DFT results

We ran PBEsol on In2 Ir1 (Fddd, No. 70) (ε_biax = +3% in the (001) plane) and found that its density of states within about 0.4 eV of the Fermi energy is 0.557 states/eV per atom, its elastic strain energy is 22.62 meV/atom and its mean in-plane stress (negative in compression) is 5.785 GPa.
We ran r²SCAN on a neutral Rh-site vacancy in N3 Rh1 Sr3 (P63/m, No. 176) (28 atoms/cell) and found that its density of states within about 0.4 eV of the Fermi energy is 0.710 states/eV per atom.
When Fe at the Ir position in Ir1 Mg1 Ni1 Sc1 (F-43m, No. 216) (site fraction 1/8) is calculated with N12, the density of states within about 0.4 eV of the Fermi energy is 0.517 states/eV per atom.
We ran BEEF-vdW on La1 Pt1 Si1 (Fdd2, No. 43) and found that its density of states within about 0.4 eV of the Fermi energy is 0.665 states/eV per atom.
When Pt at the Pd position in a sheet of Fe1 O6 Pd2 (site fraction 1/8) is calculated with LDA, the density of states within about 0.4 eV of the Fermi energy is 0.420 states/eV per atom, the spin polarization near the Fermi level is -92.03 %, the total magnetic moment per cell is 8.003 Bohr magnetons and the maximum atom-resolved spin moment is 1.801 Bohr magnetons.
We ran LDA on Se6 Sn2 Zr1 (P-31c, No. 163) and found that its density of states within about 0.4 eV of the Fermi energy is 0.376 states/eV per atom.
We ran PBEsol on Mn at the Fe position in Cr1 Fe2 Ni9 (P4/mmm, No. 123) (site fraction 1/8) and found that its density of states within about 0.4 eV of the Fermi energy is 1.016 states/eV per atom, its spin polarization near the Fermi level is -5.35 %, its total magnetic moment per cell is 46.22 Bohr magnetons and its maximum atom-resolved spin moment is 3.277 Bohr magnetons.
We ran r2SCAN+SOC on Cd at the Mg position in Au2 Mg1 Y1 (Fm-3m, No. 225) (site fraction 1/8) and found that its density of states within about 0.4 eV of the Fermi energy is 0.465 states/eV per atom.
When Rh3 Zn2 Zr1 (P-3m1, No. 164) is calculated with r²SCAN, the density of states within about 0.4 eV of the Fermi energy is 0.347 states/eV per atom.
When a neutral Si self-interstitial in Ni4 Si4 Zr3 (Immm, No. 71) (33 atoms/cell) is calculated with r2SCAN+rVV10+SOC, the density of states within about 0.4 eV of the Fermi energy is 0.407 states/eV per atom.
We ran r2SCAN+SOC on Al2 Nb1 Ti1 (I-4m2, No. 119) and found that its density of states within about 0.4 eV of the Fermi energy is 0.605 states/eV per atom.
We ran HSE12 on Fe at the Cu position (site 1 of 2) in Ag1 Cu6 In1 (P-6m2, No. 187) (site fraction 1/18) and found that its density of states within about 0.4 eV of the Fermi energy is 0.196 states/eV per atom, its spin polarization near the Fermi level is -7.81 %, its total magnetic moment per cell is 3.482 Bohr magnetons and its maximum atom-resolved spin moment is 3.546 Bohr magnetons.
When Cd substituting for Al (site 2 of 2) in Ti5Ru8Al3 (P2/m) (1 in 6) is calculated with r2SCAN+SOC, the density of states within about 0.4 eV of the Fermi energy is 0.452 states/eV per atom.
We ran r2SCAN+SOC on Ag8 Cu1 Sn3 (P3m1, No. 156) (remark: doubtful) and found that its density of states within about 0.4 eV of the Fermi energy is 0.348 states/eV per atom.
We ran r²SCAN on Nb5 Ru6 Ta1 (Immm, No. 71) and found that its density of states within about 0.4 eV of the Fermi energy is 0.665 states/eV per atom.
We ran BEEF-vdW on Ti4VAl2C3 (R3m) and found that its density of states within about 0.4 eV of the Fermi energy is 0.423 states/eV per atom.
When Hf at the Sc position (11-fold site) in Au1 Ir2 Sc4 (R-3m, No. 166) (site fraction 1/16) is calculated with HSE06, the density of states within about 0.4 eV of the Fermi energy is 0.401 states/eV per atom.
When Zn at the Pd position in Au1 Pd1 Rh1 Zr1 (Pmmm, No. 47) (site fraction 1/8) is calculated with HSE06, the density of states within about 0.4 eV of the Fermi energy is 0.401 states/eV per atom.
When neutral Ge on the Rh site (site 1 of 3) in Ge3 La2 Rh4 Si1 (P-4m2, No. 115) (40 atoms/cell) is calculated with HSE06, the density of states within about 0.4 eV of the Fermi energy is 0.482 states/eV per atom.
We ran SCAN on Nb3 Si2 Sn2 Ti1 (P3m1, No. 156) and found that its density of states within about 0.4 eV of the Fermi energy is 0.491 states/eV per atom.
We ran WC on Co1 Si1 Ti1 (Pnma, No. 62) (uniaxial strain ε = +2% along [100]) and found that its density of states within about 0.4 eV of the Fermi energy is 0.755 states/eV per atom.
When Co1 Fe1 Ni2 (P4/mmm, No. 123) is calculated with PBEsol+SOC, the density of states within about 0.4 eV of the Fermi energy is 0.854 states/eV per atom, the maximum atom-resolved spin moment is 2.693 Bohr magnetons and the maximum magnitude of the site-projected orbital moment is 0.073 Bohr magnetons.
When Pd at the Ni position in Ni1 Pt3 Si4 Zr2 (P-4m2, No. 115) (site fraction 1/4) is calculated with r²SCAN, the density of states within about 0.4 eV of the Fermi energy is 0.348 states/eV per atom.
When In at the Mg position in La1 Mg4 Y1 (F-43m, No. 216) (site fraction 1/32) is calculated with LDA, the density of states within about 0.4 eV of the Fermi energy is 1.045 states/eV per atom.